Task: estimate the DFT (r2SCAN) result for ZnPd6La in P4/mmm.
Answer: resistivity times mean free path along worst axis 16.7 ×10⁻¹⁶ Ω m²

Q: What does DFT (r2SCAN) give for CaRh2Al in P4/mmm?
A: The resistivity times mean free path along worst axis is 13.7 ×10⁻¹⁶ Ω m².

Task: estimate the DFT (r2SCAN) result for Rh5HfY2B2 in P4/mbm.
Answer: resistivity times mean free path along worst axis 65.6 ×10⁻¹⁶ Ω m²

Task: estimate the DFT (r2SCAN) result for InAgTi in Cmcm.
Answer: resistivity times mean free path along worst axis 47.6 ×10⁻¹⁶ Ω m²

Task: estimate the DFT (r2SCAN) result for HfCu2Ge in Cmcm.
Answer: resistivity times mean free path along worst axis 25.6 ×10⁻¹⁶ Ω m²

Q: What does r2SCAN+rVV10 give for Pd5TeSe12 in C2/m?
A: The resistivity times mean free path along worst axis is 135 ×10⁻¹⁶ Ω m².

Task: estimate the DFT (r2SCAN) result for Pd8Y2As in P4/mmm.
Answer: resistivity times mean free path along worst axis 76.0 ×10⁻¹⁶ Ω m²

Q: What does DFT (r2SCAN) give for Ca2Cu3Zn4 in Fmmm?
A: The resistivity times mean free path along worst axis is 13.5 ×10⁻¹⁶ Ω m².

Task: estimate the DFT (r2SCAN) result for Ir2CrMg in P4/mmm.
Answer: resistivity times mean free path along worst axis 130 ×10⁻¹⁶ Ω m²

Task: estimate the DFT (r2SCAN) result for SnPd9Ta2 in P4/mmm.
Answer: resistivity times mean free path along worst axis 38.6 ×10⁻¹⁶ Ω m²

Task: estimate the DFT (r2SCAN) result for PtRh2W in I4/mmm.
Answer: resistivity times mean free path along worst axis 11.1 ×10⁻¹⁶ Ω m²

Q: What does DFT (r2SCAN) give for CuVTi in P4/nmm?
A: The resistivity times mean free path along worst axis is 38.0 ×10⁻¹⁶ Ω m².

Q: What does r2SCAN+rVV10 give for Tl4CsSb2 in Cmmm?
A: The resistivity times mean free path along worst axis is 50.7 ×10⁻¹⁶ Ω m².

Q: What does DFT (r2SCAN) give for Ni9LaGe4 in I4/mcm?
A: The resistivity times mean free path along worst axis is 17.7 ×10⁻¹⁶ Ω m².

Q: What does DFT (r2SCAN) give for Ga3V4Ta2N3 in C2/c?
A: The resistivity times mean free path along worst axis is 54.7 ×10⁻¹⁶ Ω m².

Q: What does DFT (r2SCAN) give for Bi2In8Rh in Cm?
A: The resistivity times mean free path along worst axis is 27.8 ×10⁻¹⁶ Ω m².

Q: What does DFT (r2SCAN) give for AgNiZr4 in P4/mcc?
A: The resistivity times mean free path along worst axis is 22.5 ×10⁻¹⁶ Ω m².

Task: estimate the DFT (r2SCAN) result for GaZn2SiAs4 in I-42m.
Answer: resistivity times mean free path along worst axis 32.3 ×10⁻¹⁶ Ω m²

Q: What does DFT (r2SCAN) give for RuZnCa2O6 in C2/m?
A: The resistivity times mean free path along worst axis is 55.0 ×10⁻¹⁶ Ω m² and the spin polarisation of current is 100 %.

Q: What does r2SCAN+rVV10 give for ZrAgBa2Te5 in Cmc2_1?
A: The resistivity times mean free path along worst axis is 174 ×10⁻¹⁶ Ω m².

Q: What does DFT (r2SCAN) give for CuPtBa6 in R-3?
A: The resistivity times mean free path along worst axis is 57.6 ×10⁻¹⁶ Ω m² and the spin polarisation of current is 8 %.

Task: estimate the DFT (r2SCAN) result for Ni4ZrSc2Ge2Si2 in Immm.
Answer: resistivity times mean free path along worst axis 31.8 ×10⁻¹⁶ Ω m²

Q: What does DFT (r2SCAN) give for NiV3Zr2 in P6_3/mmc?
A: The resistivity times mean free path along worst axis is 25.5 ×10⁻¹⁶ Ω m².

Task: estimate the DFT (r2SCAN) result for Rh5CrTi6 in Cmmm.
Answer: resistivity times mean free path along worst axis 14.4 ×10⁻¹⁶ Ω m²

Q: What does DFT (r2SCAN) give for WNbTa14 in Cmmm?
A: The resistivity times mean free path along worst axis is 8.43 ×10⁻¹⁶ Ω m².

Q: What does DFT (r2SCAN) give for Ga3Co2 in P-3m1?
A: The resistivity times mean free path along worst axis is 15.4 ×10⁻¹⁶ Ω m² and the spin polarisation of current is 43 %.

Q: What does DFT (r2SCAN) give for Y5Sr in Amm2?
A: The resistivity times mean free path along worst axis is 57.4 ×10⁻¹⁶ Ω m² and the spin polarisation of current is -6 %.

Q: What does DFT (r2SCAN) give for Au2Pt2Ca5 in Cmce?
A: The resistivity times mean free path along worst axis is 28.2 ×10⁻¹⁶ Ω m².

Q: What does DFT (r2SCAN) give for MgAgGa in Pmma?
A: The resistivity times mean free path along worst axis is 13.8 ×10⁻¹⁶ Ω m².

Task: estimate the DFT (r2SCAN) result for Sn6Au3Pt in P2_1/c.
Answer: resistivity times mean free path along worst axis 24.2 ×10⁻¹⁶ Ω m²

Task: estimate the DFT (r2SCAN) result for Rh3SrP2 in C2/m.
Answer: resistivity times mean free path along worst axis 72.5 ×10⁻¹⁶ Ω m²

Task: estimate the DFT (r2SCAN) result for CuZn2Ga8 in C2/m.
Answer: resistivity times mean free path along worst axis 20.0 ×10⁻¹⁶ Ω m²